DFT results

crystal & symmetry & functional & result \\
\hline
Li3Pd13 & Amm2 & r²SCAN & unit cell volume 463.7 Å³; number of atoms in the cell 32; volume per atom 14.49 Å³ \\
geikielite (magnesium metatitanate) & - & HSEsol & cell volume (hexagonal axes, 30 atoms) 299.1 Å³; volume per atom 9.970 Å³ \\
Zn2ScPN4 & I-4 & GGA-PBEsol & unit cell volume (Z = 2) 180.1 Å³ \\
MgZnGa4O8 & F-43m & PW91 & unit cell volume (56 atoms) 610.3 Å³ \\
SnGe2Se3 & P-3m1 & SevenNet-l3i5 (machine-learned potential) & unit cell volume (6 atoms) 147.4 Å³; volume per atom 24.57 Å³ \\
Mn2MoN3 & P63/mmc & r²SCAN & conventional cell volume (12 atoms) 117.1 Å³; volume per atom 9.760 Å³ \\
Rb2SiGeH6 & Pm & SCAN+rVV10 & unit-cell volume 177.6 Å³; number of formula units Z 1 \\
BaNi3In4Ga & P6/mmm & r²SCAN & cell volume 201.9 Å³; number of atoms in the cell 9 \\
ScMgAuIn & F-43m & r²SCAN & unit cell volume 318.6 Å³; number of formula units Z 4 \\
BaY2O4 (barium yttrium oxide) & P2/m & r²SCAN & cell volume V (Z = 1) 127.9 Å³; volume per atom 18.27 Å³ \\
Ba2ZrTiO6 & Fm-3m & GGA-PBEsol & volume of the conventional unit cell 540.0 Å³; number of formula units Z 4; volume per atom 13.50 Å³ \\
W2IrRu & P4/mmm & r2SCAN+SOC & cell volume V 59.24 Å³; number of formula units Z 1 \\
AlGaO3 & R32 & GGA-PBEsol & unit cell volume (hexagonal axes) 274.4 Å³; number of formula units Z 6 \\
K2CrVF6 & Fm-3m & r²SCAN & unit-cell volume (Z = 4) 567.2 Å³ \\
fcc tin & - & PET-OMat-S (machine-learned potential) & volume of the unit cell 112.0 Å³; number of atoms in the cell 4 \\
LiNbMnAl & F-43m & r²SCAN & unit cell volume 234.9 Å³; number of formula units Z 4 \\
Pb4MgS5 & R-3m & HISS & unit-cell volume (hexagonal axes) 735.9 Å³; number of atoms in the cell 30 \\
zinc blende indium(III) nitride & - & r²SCAN & unit-cell volume (8 atoms) 125.4 Å³; volume per atom 15.67 Å³ \\
Ti3W2MoB4 & Amm2 & r²SCAN & unit cell volume (20 atoms) 228.0 Å³; volume per atom 11.40 Å³ \\
Li8Sb & P-3m1 & r²SCAN & volume of the unit cell (9 atoms) 168.8 Å³ \\
PtAlPb & Imma & GGA-PBE & unit-cell volume (12 atoms) 242.0 Å³ \\
MgYRhCu & F-43m & r²SCAN & cell volume 286.7 Å³; number of formula units Z 4; volume per atom 17.92 Å³ \\
Pt3Bi2 & Ibam & r²SCAN & volume of the unit cell (20 atoms) 416.4 Å³ \\
HfTiN2 & C2/m & r²SCAN & conventional cell volume 254.8 Å³; number of formula units Z 6 \\
LiOs & P-6m2 & GGA-PBE & unit cell volume (2 atoms) 27.62 Å³ \\
AgFe4F14 & P2_1/c & r2SCAN+U & unit cell volume 469.3 Å³; number of formula units Z 2; volume per atom 12.35 Å³ \\
BaMg2Bi2 & P-3m1 & SevenNet-l3i5 (machine-learned potential) & volume of the conventional unit cell 175.8 Å³; number of atoms in the cell 5 \\
PdCuPtSn & F-43m & GGA-PBE & volume of the unit cell 255.9 Å³; number of formula units Z 4 \\
FePt6Si & P4/mmm & MACE-MPA-0 (machine-learned potential) & conventional cell volume 119.4 Å³; number of atoms in the cell 8 \\
Hf3TiS8 & R-3m & r2SCAN+D3(BJ) & unit cell volume (hexagonal axes) 795.5 Å³; number of formula units Z 3 \\
VBr3 (vanadium(III) bromide) & C2/m & r2SCAN+U+rVV10 & unit-cell volume (Z = 4) 442.7 Å³ \\
BaZnOS (barium zinc oxysulfide) & P3m1 & HISS+SOC & volume of the unit cell 85.11 Å³; number of atoms in the cell 4 \\